Computed values

Task: estimate the r2SCAN+U result for monoclinic CaLa7Mn8O24 (space group Pm).
Answer: shortest Mn–O distance 1.96 Å, shortest Ca–O distance 2.41 Å and shortest La–O distance 2.41 Å

Task: estimate the r2SCAN result for tetragonal Zr5RuSb2 (space group I4/mcm).
Answer: shortest Zr–Ru distance 2.80 Å, dNN(Zr–Zr) 2.82 Å and shortest Zr–Sb distance 2.92 Å

Task: estimate the r2SCAN result for rhombohedral YbCmO4 (space group R-3m).
Answer: closest curium–oxygen separation 2.21 Å and shortest Yb–O distance 2.28 Å

Q: What does r2SCAN+rVV10 give for monoclinic CsLiCeTe3 (space group P2_1/m)?
A: The shortest Li–Te distance is 2.77 Å, the shortest Ce–Te distance is 2.99 Å and the shortest Cs–Te distance is 3.85 Å.

Q: What does r2SCAN+rVV10 give for monoclinic Ba12PtAu5 (space group C2/m)?
A: The shortest Ba–Pt distance is 3.12 Å and the shortest Ba–Au distance is 3.23 Å.

Q: What does r2SCAN+U+rVV10 give for triclinic NH4CoBr3 (space group P-1)?
A: The shortest N–H distance is 1.03 Å, the shortest H–Br distance is 2.43 Å and the shortest Co–Br distance is 2.57 Å.

Task: estimate the r2SCAN result for LaSnGe (space group Cmcm).
Answer: dNN(Ge–Ge) 2.56 Å, shortest La–Ge distance 3.12 Å and dNN(Sn–Sn) 3.13 Å

Task: estimate the r2SCAN+U result for orthorhombic CaLa2Fe3O9 (space group Pnma).
Answer: shortest Fe–O distance 1.92 Å, shortest Ca–O distance 2.37 Å and shortest La–O distance 2.42 Å

Task: estimate the r2SCAN+rVV10 result for orthorhombic PtO2 (platinum(IV) oxide) (space group Cmce).
Answer: shortest Pt–O distance 2.03 Å

Task: estimate the r2SCAN+rVV10 result for NaAsI4 (space group C2/c).
Answer: shortest As–I distance 2.66 Å and shortest Na–I distance 3.11 Å

Q: What does r2SCAN give for monoclinic Sr4IrGe (space group C2/c)?
A: The shortest Sr–Ir distance is 3.07 Å and the shortest Sr–Ge distance is 3.28 Å.

Task: estimate the r2SCAN+U result for rhombohedral Mg2MnIrO6 (space group R3).
Answer: shortest Mn–O distance 1.94 Å, shortest Ir–O distance 1.97 Å and shortest Mg–O distance 2.01 Å

Q: What does r2SCAN give for tetragonal Ba5Mg3 (space group P4/mmm)?
A: The shortest Ba–Mg distance is 3.77 Å.

Q: What does r2SCAN give for orthorhombic NaIO3 (sodium iodate) (space group Pnma)?
A: The shortest I–O distance is 1.81 Å and the shortest Na–O distance is 2.37 Å.

Q: What does r2SCAN+rVV10 give for orthorhombic digallium triselenide (space group Imm2)?
A: The shortest Ga–Se distance is 2.33 Å.

Q: What does r2SCAN give for Sc2AuIn (space group Fm-3m)?
A: The shortest Sc–Au distance is 3.01 Å and the shortest Sc–In distance is 3.01 Å.

Task: estimate the r2SCAN+U+rVV10 result for monoclinic In3Cr2Cl7 (space group C2/m).
Answer: shortest Cr–Cl distance 2.39 Å and shortest In–Cl distance 2.98 Å

Q: What does r2SCAN+U+rVV10 give for orthorhombic Cs2Mn2Cl7 (space group Cmmm)?
A: The shortest Mn–Cl distance is 2.30 Å and the shortest Cs–Cl distance is 3.72 Å.

Q: What does r2SCAN+rVV10 give for rhombohedral La2PtSe (space group R-3m)?
A: The shortest La–Pt distance is 2.96 Å and the shortest La–Se distance is 3.14 Å.

Task: estimate the r2SCAN result for rhombohedral Y2Co3Ni (space group R-3m).
Answer: dNN(Co–Co) 2.47 Å, shortest Co–Ni distance 2.63 Å and shortest Y–Ni distance 2.92 Å

Task: estimate the r2SCAN result for monoclinic La4Ag3In2 (space group C2/m).
Answer: dNN(Ag–Ag) 2.76 Å, shortest La–Ag distance 3.08 Å and shortest Ag–In distance 3.13 Å

Task: estimate the r2SCAN+rVV10 result for monoclinic Ba2ZnBiAs (space group P2_1/m).
Answer: shortest Zn–As distance 2.35 Å, shortest Zn–Bi distance 2.78 Å and shortest Ba–As distance 3.12 Å

Q: What does r2SCAN+U give for orthorhombic NaCrF6 (space group Pnma)?
A: The shortest Cr–F distance is 1.71 Å and the shortest Na–F distance is 2.30 Å.

Q: What does r2SCAN give for orthorhombic ZnBeS2 (space group Pmn2_1)?
A: The shortest Be–S distance is 2.10 Å and the shortest Zn–S distance is 2.30 Å.